According to r2SCAN+rVV10, Cr3VTe8 (No. 2) has a net magnetic moment of the monolayer of 8.77 μB per formula unit, a layer height h from lowest to highest nucleus of 3.61 Å, a bulk layer spacing d of 6.55 Å and a distance of closest approach between atoms of different layers of 3.88 Å.